First-principles data

Task: estimate the DFT (PBEsol) result for Sr2Rh3Pd (R-3m).
Answer: net magnetic moment μ 0.00 μB/atom

Q: What does r²SCAN+rVV10 give for Sr3Tl2Ge (Cmcm)?
A: The net magnetic moment μ is 0.00 μB/atom.